Computed values

PBEsol+DMFT predicts that WFe2ScN [P4/mmm] has an electronic heat capacity coefficient γ of 50.35 mJ/(mol K²).

PBEsol+DMFT predicts that ordered CrSb0.25P1.75 [P1] (under an applied pressure of 10 GPa) has an electronic heat capacity coefficient γ of 2.880 mJ/(mol K²).

r2SCAN, harmonic, at constant volume gives Ti3VC4 [Cmmm] a harmonic heat capacity at 298 K by r2SCAN of 136.8 J/(mol K).

r²SCAN predicts that LiGd2IrO6 [P21/c] has an energy above hull of 0.0 meV/atom, a cohesive energy of 5.92 eV/atom, a states at Fermi level of 0.07 per eV per atom, an unenhanced Sommerfeld coefficient of 1.6 mJ/(mol K²), a density of 8.75 g/cm³ and a formation energy with spin-orbit coupling of -2.558 eV/atom.

r²SCAN gives ScPtZnAl [F-43m] an energy above hull of 91 meV/atom, a cohesive energy of 4.55 eV/atom, a states at Fermi level of 0.39 per eV per atom, an unenhanced Sommerfeld coefficient of 3.72 mJ/(mol K²), a density of 8.68 g/cm³ and a formation energy with spin-orbit coupling of -0.844 eV/atom.

PBEsol+DMFT gives CuS [P63mc] an electronic heat capacity coefficient γ of 3.900 mJ/(mol K²).

r²SCAN predicts that Cu4In3AlSe8 [P1] has an isochoric heat capacity (50 K) of 149 J/(mol K), an isochoric heat capacity (100 K) of 274 J/(mol K), an isochoric heat capacity (200 K) of 357 J/(mol K), an isochoric heat capacity (298 K) of 379 J/(mol K), an isochoric heat capacity (600 K) of 394 J/(mol K) and an isochoric heat capacity (1000 K) of 397 J/(mol K).

PBEsol+DMFT gives Cr3Te4 [R-3] (lattice fixed to that of Cr3Se4) an electronic heat capacity coefficient γ of 11.753 mJ/(mol K²).

r²SCAN gives Ca2Pd3GaAl4 [P-4m2] an energy above hull of 88 meV/atom, a cohesive energy of 4.06 eV/atom, a states at Fermi level of 0.47 per eV per atom, an unenhanced Sommerfeld coefficient of 11.0 mJ/(mol K²) and a density of 5.03 g/cm³.

Experiment gives La2C3 (I-43d) a Sommerfeld coefficient of 10.6 mJ/(mol K²) (Pu2C3 type) and a density of 6.08 g/cm³. r²SCAN gives La2C3 [I-43d] an energy above hull of 14 meV/atom, a cohesive energy of 6.44 eV/atom, a states at Fermi level of 0.46 per eV per atom, an unenhanced Sommerfeld coefficient of 5.35 mJ/(mol K²) and a density of 6.04 g/cm³.

PBEsol+DMFT gives MgNi2Al [P4/mmm] an electronic heat capacity coefficient γ of 5.616 mJ/(mol K²).

r²SCAN gives Ca2Ta2O7 [C2/m] an isochoric heat capacity (50 K) of 38 J/(mol K), an isochoric heat capacity (100 K) of 97 J/(mol K), an isochoric heat capacity (200 K) of 172 J/(mol K), an isochoric heat capacity (298 K) of 210 J/(mol K), an isochoric heat capacity (600 K) of 253 J/(mol K) and an isochoric heat capacity (1000 K) of 266 J/(mol K).

r²SCAN gives Ca3Mg2In [Cmmm] an energy above hull of 37 meV/atom, a cohesive energy of 2.28 eV/atom, a states at Fermi level of 0.60 per eV per atom, an unenhanced Sommerfeld coefficient of 8.46 mJ/(mol K²) and a density of 2.62 g/cm³.

PBEsol+DMFT gives a rhombohedral Ni3Se2(10-10) slab (5.1 Å thick film) an electronic heat capacity coefficient γ of 25.280 mJ/(mol K²).

r²SCAN predicts that LaPtAl2Ge [I4mm] has an energy above hull of 0.0 meV/atom, a cohesive energy of 5.18 eV/atom, a states at Fermi level of 0.25 per eV per atom, an unenhanced Sommerfeld coefficient of 2.95 mJ/(mol K²), a density of 7.64 g/cm³ and a formation energy with spin-orbit coupling of -1.041 eV/atom.

PBEsol+DMFT gives B19 TiAu [Pmma] (-1.5% uniaxial strain along [010]) an electronic heat capacity coefficient γ of 15.128 mJ/(mol K²).